Ir6CoCr5 (Immm); r2SCAN; zz component of the Co electric-field-gradient tensor in its principal axis system 1.45 ×10²¹ V/m²; asymmetry parameter η of the Co EFG tensor 0.87; magnitude of the Co quadrupole coupling constant 14.8 MHz; highest ν_NQR(Co) 2.91 MHz
RhRuLa6 (R-3), 99Ru Mössbauer spectrum; r2SCAN; Ru isomer shift relative to Ru metal 0.46 mm/s; ruthenium nuclear quadrupole coupling e²Qq -0.01 mm/s; zz component of the Ru electric-field-gradient tensor in its principal axis system -0.086 ×10²¹ V/m²; asymmetry parameter η of the Ru EFG tensor 0.00
divanadium carbide (P-3m1); r2SCAN; imaginary part of the interband dielectric function at 3 eV 17; imaginary part of the interband dielectric function at 5 eV 7.7
ordered Sn0.125Si0.875 (I-42m), at 4 GPa; HSE06; computed lowest direct band-gap energy E_dir 1.114 eV
ZnHg2Te3 (I-4m2); r2SCAN with the gap of HSE06, with independent particles; thin-film extinction coefficient (k) at λ = 248 nm 1.83; Re(ñ) of the film at 248 nm 2.58
GaInMn2O6 (R3); r2SCAN+U; basal-plane hole effective mass 1.4 m₀; effective hole mass along the crystallographic c axis 1.6 m₀
GaIrO4 (I41md); r2SCAN; volume 10.3 A^3/atom
LiSCN (Pnma); r2SCAN+rVV10; volume 14.6 A^3/atom
Al2Se2S (I4_1md), T = 600 K; r2SCAN+rVV10; wavenumber below which vibrational modes carry 50% of the heat current 33 cm^-1; wavenumber below which vibrational modes carry 90% of the heat current 121 cm^-1
Ag3PdF7 (Cm); r2SCAN; elastic modulus c44 13.1 GPa; elastic modulus c55 19.2 GPa; elastic modulus c66 16.0 GPa; elastic modulus c15 15.3 GPa; elastic modulus c25 -4.6 GPa; elastic modulus c35 4.3 GPa
C4H6EuN3O7 (P3_221); r2SCAN+rVV10; ρ 2.80 g/cm3
PtRu3Y4 (Pmmm), 99Ru Mössbauer spectrum; r2SCAN; ⟨δ⟩ relative to Ru metal -0.22 mm/s
corundum-type gallium oxide, (0001)-oriented surface, Ga-terminated, with 3 O beneath, from the bulk band edges; HSE06; CBM depth below vacuum 3.11 eV [measured: Ga2O3 (C2/m): surface electron affinity 4 eV (approximate)]
RhSmSr3O6 (R-3c), T = 300 K; r2SCAN; phonon frequency at 50% of cumulative κ_lat (grain size 100 nm) 80 cm^-1; phonon frequency at 90% of cumulative κ_lat (grain size 100 nm) 201 cm^-1
MgNaSb (P4/nmm); r2SCAN+rVV10; ratio of bulk modulus to shear modulus 1.65; P-wave velocity VP 3.98 km s⁻¹; transverse elastic wave velocity vt 2.30 km s⁻¹; average sound speed v_avg 2.56 km s⁻¹; T_Debye 253 K; minimal lattice thermal conductivity (k_min) 0.53 W/m·K
Nb25Ba4O40 (P2/m); r2SCAN; ⟨ε2^inter⟩ (λ = 800–2500 nm) 7.0; volume-normalized absorption cross-section of a small spherical particle in water, averaged over λ = 700–1350 nm 5.5 μm² per μm³; volume-normalized absorption cross-section of a small spherical particle in water, averaged over λ = 400–700 nm 17.1 μm² per μm³